ordered Si0.5Sn0.25Ge0.25 [Fmm2, orthorhombic] | HSE12s | cell volume: 405.4 Å³ | number of atoms in the cell: 16
NiPtCoFe [Pmmm, orthorhombic] | MACE-MPA-0 (machine-learned potential) | cell volume (Z = 1): 50.42 Å³
W2ScC [I4/mmm, tetragonal] | r²SCANh | cell volume (Z = 2): 117.4 Å³
Zn3P2S8 [P-4n2] | revPBE+D3 | cell volume: 525.2 Å³ | number of formula units Z: 2
MoRh2O6 [P4_2/mnm, tetragonal] | r²SCANh | cell volume: 191.0 Å³ | number of formula units Z: 2
TlLaSTe [R3m, rhombohedral] | PBEsol | cell volume (hexagonal axes, Z = 3): 383.1 Å³
VSn2O4F [P2_1/c, monoclinic] | r²SCAN+rVV10 | cell volume: 425.3 Å³ | number of atoms in the cell: 32 | volume per atom: 13.29 Å³
Nb2TiGe2 [P4/mbm, tetragonal] | PET-MAD-S 1.6 (machine-learned potential) | cell volume (Z = 2): 164.4 Å³
Ag8Ga [I4/mmm] | PBEsol | cell volume: 297.6 Å³ | number of atoms in the cell: 18
Mn2Hg2S3Te [Pm, monoclinic] | optPBE-vdW | cell volume: 197.6 Å³ | number of formula units Z: 1
PdRhLa2B2N2 [P-4m2, tetragonal] | BLYP | cell volume (Z = 1): 120.4 Å³ | volume per atom: 15.06 Å³
Al2Ta [Fm-3m, cubic] | SevenNet-l3i5 (machine-learned potential) | cell volume: 246.8 Å³ | number of atoms in the cell: 12